According to r2SCAN, Y3ScO6 (R3) has a lattice constant a of 5.677 Å and a lattice constant c of 14.82 Å.

According to r²SCAN+rVV10, FrBaSb (P4/nmm) has a net moment of 0.00 μB/atom.

According to Boltzmann equation in PET-MAD, on a structure that the potential relaxed and DFT didn't, NaLuF4 (I41/amd) (temperature: 300) has a share of the lattice thermal conductivity that is tunnelling between modes at 300 K by the Boltzmann equation in a learned potential of 18 %, a share of the heat-carrying phonons' scattering that is by four-phonon collisions at 300 K by the Boltzmann equation in a learned potential of 9 % and a free path beyond which half of the heat is carried at 300 K by the Boltzmann equation in a learned potential of 15.1 nm.

At the r²SCAN+rVV10 level, TiCl3 (P-1) shows a net moment of 0.12 μB/atom.